Simulation summary

- YSF(0001) [P6$_{3}$/mmc] grown on SrMg$_{2}$Bi$_{2}$(0001) [P$\bar{3}$m1]: r²SCAN+rVV10 with HSE06 band edges valence band offset E$_{v}$(YSF) − E$_{v}$(SrMg$_{2}$Bi$_{2}$) -3.30 eV, conduction band offset E$_{c}$(YSF) − E$_{c}$(SrMg$_{2}$Bi$_{2}$) -0.33 eV
- As$_{2}$O$_{5}$(100) [P2$_{1}$2$_{1}$2$_{1}$] grown on Mg$_{3}$NF$_{3}$(100) [Pm$\bar{3}$m]: r²SCAN+rVV10 with HSE06 band edges valence band offset E$_{v}$(As$_{2}$O$_{5}$) − E$_{v}$(Mg$_{3}$NF$_{3}$) -2.63 eV, conduction band offset E$_{c}$(As$_{2}$O$_{5}$) − E$_{c}$(Mg$_{3}$NF$_{3}$) -4.32 eV
- MgO$_{2}$H$_{2}$(0001) [P$\bar{3}$m1] grown on Li$_{2}$O(111) [Fm$\bar{3}$m]: r²SCAN+rVV10 with HSE06 band edges valence band offset E$_{v}$(MgO$_{2}$H$_{2}$) − E$_{v}$(Li$_{2}$O) -1.34 eV, conduction band offset E$_{c}$(MgO$_{2}$H$_{2}$) − E$_{c}$(Li$_{2}$O) -1.46 eV
- MgS(100) [Fm$\bar{3}$m] grown on Al$_{2}$O$_{3}$(11$\bar{2}$3) [R$\bar{3}$c]: r²SCAN+rVV10 with HSE06 band edges valence band offset E$_{v}$(MgS) − E$_{v}$(Al$_{2}$O$_{3}$) 2.69 eV, conduction band offset E$_{c}$(MgS) − E$_{c}$(Al$_{2}$O$_{3}$) -1.67 eV
- R-3m MgCN2(01-12) on Pa-3 MgTe2(100): r²SCAN+rVV10 with HSE06 band edges valence band offset E$_{v}$(MgCN$_{2}$) − E$_{v}$(MgTe$_{2}$) -1.74 eV, conduction band offset E$_{c}$(MgCN$_{2}$) − E$_{c}$(MgTe$_{2}$) 1.55 eV
- NiBr$_{2}$(0001) [R$\bar{3}$m] grown on BeTe(110) [F$\bar{4}$3m]: r²SCAN+rVV10 with HSE06 band edges valence band offset E$_{v}$(NiBr$_{2}$) − E$_{v}$(BeTe) -1.76 eV, conduction band offset E$_{c}$(NiBr$_{2}$) − E$_{c}$(BeTe) -0.86 eV
- CuAlSe$_{2}$(110) [I$\bar{4}$2d] grown on PbTiO$_{3}$(110) [Pm$\bar{3}$m]: r²SCAN+rVV10 with HSE06 band edges valence band offset E$_{v}$(CuAlSe$_{2}$) − E$_{v}$(PbTiO$_{3}$) 1.71 eV, conduction band offset E$_{c}$(CuAlSe$_{2}$) − E$_{c}$(PbTiO$_{3}$) 1.32 eV
- TiCoSb(110) [F$\bar{4}$3m] grown on BeS(110) [F$\bar{4}$3m]: r²SCAN+rVV10 with HSE06 band edges valence band offset E$_{v}$(TiCoSb) − E$_{v}$(BeS) 1.68 eV, conduction band offset E$_{c}$(TiCoSb) − E$_{c}$(BeS) -0.998 eV